r²SCAN run on Zr4MnBi2 (space group I4/mcm, No. 140) finished: energy of formation = -0.4 eV per atom